r2SCAN predicts that behoite (beryllium hydroxide) has a density of 1.94 g/cm³, an energy above competing phases of -5 meV/atom and a cohesive energy of 4.65 eV/atom. In experiments on Be(OH)2 (P212121), the density is 1.92 g/cm³ (behoite (β)) and the cohesive energy is 517.98 kcal/mol (single crystal, atomization enthalpy at 298.15 K).
r2SCAN gives YSc<sub>2</sub>S<sub>2</sub> (R-3m) a density of 3.82 g/cm³.
r2SCAN predicts that Nb3Mo13 (Amm2) has a density of 9.882 g/cm³, a mean distance to the nearest neighbour of 2.735 Å, a lattice constant a of 8.964 Å, a lattice constant b of 6.357 Å, a lattice constant c of 9.000 Å and a mean distance from the Nb site to its first shell of neighbours of 2.843 Å.
r2SCAN gives RbTlAl2O4 (Pbca) a density of 5.59 g/cm³, an energy above competing phases of 2 meV/atom and a cohesive energy of 5.23 eV/atom.
r2SCAN+rVV10 gives a-As–Se (36 at.% As and 64 at.% Se) (remark: a learned potential made the glass) a density of 4.374 g/cm³, a Young's modulus of 13.592 GPa, a mean coordination of 2.360, a mean bond length of 2.419 Å and a formation energy of -0.027 eV/atom.
r2SCAN+rVV10 predicts that Cu<sub>2</sub>ZnSnTe<sub>2</sub>Se<sub>2</sub> (C2) has a density of 5.92 g/cm³, an energy above competing phases of 36 meV/atom and a cohesive energy of 3.32 eV/atom.
r2SCAN gives YCu2InO4 (P-3m1) a density of 5.64 g/cm³, an energy above competing phases of 40 meV/atom and a cohesive energy of 5.15 eV/atom.
r2SCAN+rVV10 predicts that a-SnZnAlGaO<sub>x</sub> (Sn:Zn:Al:Ga = 40:29:18:13) (remark: a learned potential made the glass) has a density of 5.667 g/cm³, a Young's modulus of 122.277 GPa, a mean coordination of the cations of 5.039, a mean bond length of 1.986 Å and a formation energy of -2.004 eV/atom.
r2SCAN gives Fe<sub>2</sub>NiPd<sub>9</sub> (P4/mmm) a density of 10.9 g/cm³.
r2SCAN+rVV10 predicts that CuCd<sub>2</sub>InSe<sub>4</sub> (Cm) has a density of 5.69 g/cm³, an energy above competing phases of 28 meV/atom, a cohesive energy of 3.13 eV/atom and a states at Fermi level of 0.01 per eV per atom.
r2SCAN predicts that Ba<sub>8</sub>Au<sub>2</sub>Zn (P1) has a density of 4.86 g/cm³.
r2SCAN+rVV10 gives Ag<sub>3</sub>SbS<sub>4</sub> (C2) a density of 5.14 g/cm³, an energy above competing phases of 36 meV/atom and a cohesive energy of 3.21 eV/atom.
r2SCAN predicts that Ba3Ag4Au4 (Immm) has a density of 9.11 g/cm³, an energy above competing phases of 36 meV/atom, a cohesive energy of 3.34 eV/atom and a states at Fermi level of 0.31 per eV per atom.
r2SCAN gives Ni<sub>6</sub>GaTe<sub>2</sub> (I-4m2) a density of 8.26 g/cm³, an energy above competing phases of 109 meV/atom, a cohesive energy of 4.06 eV/atom and a states at Fermi level of 0.49 per eV per atom.
r2SCAN+U predicts that SrMnO<sub>2</sub>(SO<sub>4</sub>) (Pnma) has a density of 3.60 g/cm³ and an energy above competing phases of 150 meV/atom.
r2SCAN+rVV10 predicts that amorphous Ge21Te79 (remark: a learned potential made the glass) has a density of 5.487 g/cm³, a Young's modulus of 20.023 GPa, a mean coordination of 2.560, a mean bond length of 2.719 Å and a formation energy of 0.083 eV/atom.